When the (103) surface of K3W2Co4As6 [Immm] is calculated with r2SCAN meta-GGA, the surface energy is 0.65 J/m2.

We ran DFT (PBEsol) on alpha-BeSO4 and found that its elastic constant C33 is 92.26 GPa, its elastic constant C44 is 34.00 GPa, its Poisson's ratio (Hill average) is 0.111, its longitudinal speed of sound in a polycrystal is 5.572 km/s, its transverse speed of sound in a polycrystal is 3.687 km/s and its elastic Debye temperature is 526.7 K.